beta-Ge<sub>3</sub>N<sub>4</sub> (P6<sub>3</sub>/m), V<sub>N</sub> center, Wyckoff position 6h (0.33, 0.3, 0.25); DD-RSH-CAM (remark: further charges may be stable); charge-state transition level (+1/-1) referenced to the VBM: 3.05 eV; charge-state transition level (+1/-1) under the CBM: 1.38 eV; charge-state transition level (-1/-2) referenced to the VBM: 4.25 eV; charge-state transition level (-1/-2) under the CBM: 0.17 eV
FeAl<sub>2</sub>Se<sub>4</sub> (P-3m1); Boltzmann equation in r2SCAN+rVV10; Wigner coherence term as a fraction of the total lattice thermal conductivity at 300 K (r2SCAN, Boltzmann transport): 2.19 %; average frequency-normalised phonon broadening at 300 K from r2SCAN including dispersion interactions: 2.3 %
GeSb<sub>4</sub>Se<sub>4</sub> (P-3m1); HSE06 with spin-orbit coupling; energy gap E<sub>g</sub> from HSE06 with spin-orbit interaction: 0.20 eV; E<sub>inv</sub> (HSE06, negative for inverted bands): -0.75 eV
Na3PaF8 (I4/mmm), holes; r2SCAN + spin-orbit coupling; maximum power factor divided by relaxation time at 300 K: 13 ×10¹⁰ W/(m K² s); maximum power factor divided by relaxation time at 600 K: 19 ×10¹⁰ W/(m K² s); maximum power factor divided by relaxation time at 900 K: 19 ×10¹⁰ W/(m K² s)
MgSc<sub>2</sub>Hf (P4/mmm); MS1; atomic volume: 23.5 A^3/atom
YIn<sub>7</sub>N<sub>8</sub> (Cm); r2SCAN meta-GGA; hydrogenic donor ionization energy E<sub>D</sub>: 6.1 meV; a<sub>B</sub>* of a hydrogen-like donor: 89.5 angstrom; ε<sub>static</sub> (point-charge screening): 13.2
crystalline HfWC<sub>2</sub> deposited on a-ZrO<sub>2</sub>, with 7 interfacial O atoms per nm²; r2SCAN with HSE06 band edges (remark: a learned potential made the glass; doubtful); barrier height Φ<sub>Bp</sub>: 3.966 eV
MgSbS<sub>2</sub>Br (C2/m); r2SCAN + spin-orbit coupling; spin splitting ΔE<sub>VB</sub>: 0.00 meV; spin-splitting parameter α of the valence band: 0.00 eV Å; SOC-induced conduction-band spin splitting: 0.00 meV; conduction-band spin-splitting coefficient α: 0.00 eV Å
HgP<sub>2</sub> (P4<sub>3</sub>2<sub>1</sub>2), O<sub>P</sub> center, site multiplicity 8, Wyckoff letter b, coordinates 0.02, 0.02, 0.63; r2SCAN with HSE06 band edges; unpaired electron number in the q = +1 state: 0.00; unpaired electron number in the q = 0 state: 1; unpaired electron number in the q = -1 state: 0.00
In2S3 (R-3c), +1.8% shear strain between [11-20] and [1-100]; r2SCAN meta-GGA; reciprocal of the direction-averaged inverse hole effective mass: 0.699 m₀; strain energy E<sub>s</sub>: 0.664 meV per atom; stress in shear: 0.513 GPa
LaYbS3 (Pnma); r2SCAN meta-GGA; spontaneous electric polarisation (P<sub>s</sub>): 0.0 μC/cm2
Ba on Ge(110); r2SCAN with HSE06 band edges; barrier height Φ<sub>Bn</sub>: 0.60 eV; barrier height Φ<sub>Bp</sub>: 0.06 eV